Simulation summary

We ran DFT (r2SCAN) on Al2 Au4 Zr3 (No. 12) (remark: metallic, and in good metals electrons carry most of the heat) and found that its Pugh's ductility index (B/G) is 2.34, its speed of sound (longitudinal) is 4.36 km/s, its S-wave velocity VS is 2.28 km/s, its mean acoustic wave velocity is 2.55 km/s, its ΘD is 288 K and its minimum lattice contribution to the thermal conductivity is 0.72 W m⁻¹ K⁻¹.